| formula | symmetry | case | functional | lowest q = 0 optical phonon frequency ν<sub>opt</sub> (minus sign if imaginary) [cm-1] |
|---|---|---|---|---|
| Zr-Ga-Tl compound ZrGaTl<sub>2</sub> | I4/mmm, no. 139 | - | PBEsol | 48.14 |
| lanthanum palladium tin silicide (LaPdSn<sub>2</sub>Si) | I4mm, no. 107 | - | HSE06 | 73.66 |
| ZrPtSn | F-43m | -1.5% uniaxial strain along [001] | BEEF-vdW | 159.1 |
| CdAlAsS | R3m, no. 160 | - | PBEsol | 55.10 |